Calculated properties

As42Ge18Te40 glass by r²SCAN+rVV10 (remark: a learned potential made the glass; its conductivities tend to be high) -> Cahill-Watson-Pohl minimum thermal conductivity at T = 300 K 0.28 W/(m K), Cahill-Pohl minimum thermal conductivity at high temperature 0.29 W/(m K), P-wave velocity VP 2.42 km/s, transverse elastic wave velocity 1.34 km/s
SiGeO4 (space group P1), at 6 GPa by MGGAC -> calculated minimum direct energy gap 5.886 eV
lithium metasilicate (space group Cmc2_1), valence-band holes by HSE06+SOC -> peak τ-scaled power factor σS²/τ at 300 K 15 ×10¹⁰ W/(m K² s), peak τ-scaled power factor σS²/τ at 600 K 34 ×10¹⁰ W/(m K² s), peak τ-scaled power factor σS²/τ at 900 K 39 ×10¹⁰ W/(m K² s)
C10H12FeN6O2PdS4 (space group P-1), (110) surface, terminated by H over a half layer of H, C, H, HO, S and C, from the bulk band edges by DFT-HSE06 -> surface EA 3.82 eV